First-principles data

Calculations on FePtO4 [Cmmm] with r2SCAN+U yield a mean Bader charge (Fe) of 1.98 e, a mean Bader charge (Pt) of 1.86 e and a mean Bader charge (O) of -0.96 e.

With r²SCAN, we obtain for RhCoLaAs<sub>2</sub> [P4/nmm, no. 129] a mean Bader charge (La) of 1.57 e, a mean Bader charge (Co) of -0.01 e, a mean Bader charge (Rh) of -0.58 e and a mean Bader charge (As) of -0.49 e.

Calculations on CrIn<sub>2</sub>BiS<sub>6</sub> [P2<sub>1</sub>/m, no. 11] with r2SCAN+rVV10 yield a mean Bader charge (Bi) of 1.35 e, a mean Bader charge (In) of 1.43 e, a mean Bader charge (Cr) of 1.35 e and a mean Bader charge (S) of -0.93 e.

Calculations on C<sub>19</sub>H<sub>16</sub>BrP [P2<sub>1</sub>, no. 4] with r2SCAN+rVV10 yield a mean Bader charge (C) of -0.09 e, a mean Bader charge (H) of 0.01 e, a mean Bader charge (P) of 1.56 e and a mean Bader charge (Br) of -0.11 e.

Calculations on In<sub>4</sub>CoSr [Cmcm, no. 63] with r²SCAN yield a mean Bader charge (Sr) of 1.33 e, a mean Bader charge (Co) of -0.45 e and a mean Bader charge (In) of -0.22 e.

Calculations on tetragonal Mn<sub>3</sub>Ge with r²SCAN yield a mean Bader charge (Mn) of 0.23 e and a mean Bader charge (Ge) of -0.70 e.

With r2SCAN+rVV10, we obtain for C<sub>11</sub>H<sub>12</sub>F<sub>2</sub>O<sub>4</sub> [C2, no. 5] a mean Bader charge (C) of 0.33 e, a mean Bader charge (H) of 0.21 e, a mean Bader charge (O) of -1.17 e and a mean Bader charge (F) of -0.69 e.

With r²SCAN, we obtain for Gd<sub>2</sub>S<sub>3</sub> [Pnma, no. 62] a mean Bader charge (Gd) of 1.93 e and a mean Bader charge (S) of -1.29 e.

Calculations on Sn<sub>2</sub>SbTe [R-3m, no. 166] with r2SCAN+rVV10 yield a mean Bader charge (Sn) of 0.52 e, a mean Bader charge (Sb) of -0.47 e and a mean Bader charge (Te) of -0.57 e.

Calculations on CrP<sub>4</sub> [C2/m, no. 12] with r²SCAN yield a mean Bader charge (Cr) of 1.03 e and a mean Bader charge (P) of -0.26 e.

With r²SCAN, we obtain for Zn2SiO5 [Imm2] a mean Bader charge (Zn) of 1.37 e, a mean Bader charge (Si) of 3.32 e and a mean Bader charge (O) of -1.21 e.

With r²SCAN, we obtain for AuPdLa<sub>2</sub> [Pmc2<sub>1</sub>, no. 26] a mean Bader charge (La) of 1.41 e, a mean Bader charge (Pd) of -1.34 e and a mean Bader charge (Au) of -1.48 e.

With r²SCAN, we obtain for Pd<sub>2</sub>YP<sub>2</sub> [P4/nmm, no. 129] a mean Bader charge (Y) of 1.82 e, a mean Bader charge (Pd) of -0.41 e and a mean Bader charge (P) of -0.50 e.

Calculations on Al<sub>3</sub>GaCa<sub>2</sub> [R-3m, no. 166] with r²SCAN yield a mean Bader charge (Ca) of 1.27 e, a mean Bader charge (Ga) of -1.34 e and a mean Bader charge (Al) of -0.40 e.

With r²SCAN, we obtain for Mo<sub>2</sub>NbTi<sub>2</sub> [R-3m, no. 166] a mean Bader charge (Ti) of 1.06 e, a mean Bader charge (Nb) of 0.18 e and a mean Bader charge (Mo) of -1.15 e.

With r²SCAN, we obtain for IrRhSr<sub>2</sub>O<sub>6</sub> [C2/m, no. 12] a mean Bader charge (Sr) of 1.60 e, a mean Bader charge (Rh) of 1.47 e, a mean Bader charge (Ir) of 1.78 e and a mean Bader charge (O) of -1.08 e.

Calculations on Mg<sub>2</sub>Sc [Cmcm, no. 63] with r²SCAN yield a mean Bader charge (Sc) of 0.79 e and a mean Bader charge (Mg) of -0.40 e.

With r2SCAN+rVV10, we obtain for BiSrNaBr<sub>6</sub> [P-31c, no. 163] a mean Bader charge (Na) of 0.89 e, a mean Bader charge (Sr) of 1.59 e, a mean Bader charge (Bi) of 1.54 e and a mean Bader charge (Br) of -0.67 e.

With r²SCAN, we obtain for CaRh4Sb12 [Im-3] a mean Bader charge (Ca) of 1.41 e, a mean Bader charge (Rh) of -0.61 e and a mean Bader charge (Sb) of 0.09 e.

Calculations on PdNb<sub>8</sub> [I4/mmm, no. 139] with r²SCAN yield a mean Bader charge (Nb) of 0.16 e and a mean Bader charge (Pd) of -1.30 e.

With r²SCAN, we obtain for Ag<sub>2</sub>Ba<sub>4</sub>N [P2<sub>1</sub>/m, no. 11] a mean Bader charge (Ba) of 1.11 e, a mean Bader charge (Ag) of -1.31 e and a mean Bader charge (N) of -1.81 e.

Calculations on Pd2Pt2Cu [Immm] with r²SCAN yield a mean Bader charge (Pd) of 0.06 e, a mean Bader charge (Pt) of -0.26 e and a mean Bader charge (Cu) of 0.41 e.

With r²SCAN, we obtain for Zn<sub>2</sub>Rb<sub>2</sub>O<sub>3</sub> [C2/m, no. 12] a mean Bader charge (Rb) of 0.82 e, a mean Bader charge (Zn) of 1.20 e and a mean Bader charge (O) of -1.34 e.

With r²SCAN, we obtain for GaNi<sub>4</sub>Sc<sub>5</sub> [P4/mmm, no. 123] a mean Bader charge (Sc) of 1.47 e, a mean Bader charge (Ni) of -1.51 e and a mean Bader charge (Ga) of -1.32 e.